| Compound | Space group | System | experiment | Functional | Remark | E_f [eV/atom] |
|---|---|---|---|---|---|---|
| YCrAl11 | C2/m | - | - | r2SCAN meta-GGA | - | -0.16 |
| Na2MgPo2 | Ibam | - | - | r2SCAN+rVV10 | - | -0.87 |
| γ-CuI | F-43m | - | formation enthalpy -67.8 kJ/mol (marshite, 298 K) | MS2 | - | -0.03 |
| Pt0.75Pd0.25Si | Pnma | randomly mixed alloy | - | r2SCAN meta-GGA | - | -0.65 |
| C17H10N5O8Te4 | P-1 | - | - | rVV10 | - | -0.08 |
| Rb2Ba(SeO3)2 | R-3m | - | - | r2SCAN+rVV10 | - | -1.76 |
| MnP-type NiSi | - | - | formation enthalpy -20.6 kcal/mol (298 K) | vdW-DF-cx | - | -0.54 |
| Mg2TiSnO6 | R3 | - | - | RPA@r2SCAN | - | -2.76 |
| K3LiSe2 | Ibam | - | - | r2SCAN+rVV10 | - | -1.29 |
| HfZr3N4 | Pmmm | - | - | SOGGA11 | - | -1.86 |
| Mg2ScTi3S8 | R-3m | - | - | r2SCAN meta-GGA | - | -1.70 |
| ZrMoSnS6 | Cm | - | - | PET-MAD-S 1.6 (machine-learned potential) | doubtful: it includes the strain energy of another functional's geometry | -0.94 |